Calculated properties

Y$_{3}$Mg$_{3}$IrCuAg [P$\bar{6}$, hexagonal] / r²SCAN / shear modulus μ 22.6 GPa / elastic modulus (E) 60.8 GPa / Poisson ratio 0.35 / mass per unit volume 5.93 g/cm3 / bulk modulus of elasticity 66.3 GPa / A^U 0.66